Calculated properties

## zircon DyVO4
LAK results
volume of the unit cell (Z = 4): 324.7 Å³

## rock-salt ScN (space group Fm-3m)
DFT (r2SCAN) results
volume of the conventional unit cell (Z = 4): 91.01 Å³

## intermetallic CaPdSn4 (space group Cmcm)
DFT-PBEsol results
volume of the conventional unit cell: 585.3 Å³
number of formula units Z: 4

## cubic KCdF3 (space group Pm-3m)
SevenNet-0 (machine-learned potential) results
conventional cell volume (Z = 1): 89.60 Å³